First-principles data

* NiCu in C2/m: MEAM (force field) unit-cell volume (8 atoms) 90.93 Å³, volume per atom 11.37 Å³
* orthorhombic Sr₂Si in Pnma, no. 62: r2SCAN unit-cell volume (12 atoms) 400.4 Å³, volume per atom 33.37 Å³
* BaTi₂O₅ in Cmm2, no. 35: r2SCAN unit cell volume (Z = 2) 199.2 Å³
* Ta₂CrFe in Fm3̄m, no. 225: PBEsol conventional cell volume (16 atoms) 223.4 Å³, volume per atom 13.97 Å³
* MnPd₃Ga₂ in P2/m, no. 10: r2SCAN unit cell volume 175.3 Å³, number of atoms in the cell 12, volume per atom 14.61 Å³
* CaYNi₂ in P4/mmm, no. 123: PBEsol cell volume 75.90 Å³, number of atoms in the cell 4, volume per atom 18.97 Å³
* C14 Laves phase DyMg₂ in P6₃/mmc, no. 194: PBE cell volume V 310.7 Å³, number of formula units Z 4, volume per atom 25.89 Å³
* Hf₂ZrAgN in P4/mmm, no. 123: PBEsol volume of the unit cell 84.77 Å³, number of atoms in the cell 5, volume per atom 16.95 Å³
* BeZn₅S₅Te in P3m1, no. 156: MACE-MPA-0 (machine-learned potential) cell volume (Z = 1) 247.3 Å³, volume per atom 20.61 Å³
* U₂RhC₂ in I4/mmm, no. 139: PBEsol conventional cell volume (10 atoms) 144.0 Å³
* Cs2SnBrCl5 in I4mm: PET-OMat-S (machine-learned potential) unit cell volume 639.8 Å³, number of atoms in the cell 18
* In₂BiTe in R3̄m, no. 166: LDA conventional cell volume (hexagonal axes) 339.9 Å³, number of formula units Z 3, volume per atom 28.32 Å³
* CdMg₂N₂ in P3̄m1, no. 164: PET-OMat-S (machine-learned potential) conventional cell volume 65.23 Å³, number of atoms in the cell 5
* TaNb₃Ni₂ in Amm2, no. 38: MACE-MPA-0 (machine-learned potential) conventional cell volume 188.7 Å³, number of formula units Z 2
* CuIn3P2Se2 in P-4m2: LDA unit-cell volume (Z = 1) 191.7 Å³
* In₃SbS₆ in P2₁/m, no. 11: MACE-MPA-0 (machine-learned potential) unit cell volume (20 atoms) 503.6 Å³
* WTeO₆ in P4mm, no. 99: SevenNet-l3i5 (machine-learned potential) unit cell volume (8 atoms) 113.8 Å³
* Pd₂PtS₆ in P2₁/c, no. 14: r2SCAN+rVV10 unit cell volume 349.0 Å³, number of atoms in the cell 18, volume per atom 19.39 Å³
* CdMnWBr₇ in C222₁, no. 20: r2SCAN+U+rVV10 conventional cell volume (40 atoms) 1171 Å³, volume per atom 29.28 Å³
* GaTaO₄ in Pc, no. 7: r2SCAN+rVV10 cell volume 121.6 Å³, number of atoms in the cell 12
* orthorhombic Ag₃Sn: r2SCAN unit cell volume (Z = 2) 150.5 Å³
* Ta₁₆B₁₅ in Cmcm, no. 63: r2SCAN volume of the unit cell 1421 Å³, number of atoms in the cell 124, volume per atom 11.46 Å³
* Ca₂PdAu in P4/mmm, no. 123: r2SCAN unit cell volume 90.08 Å³, number of formula units Z 1
* TaFeP in Pnma, no. 62: r2SCAN unit cell volume (12 atoms) 149.5 Å³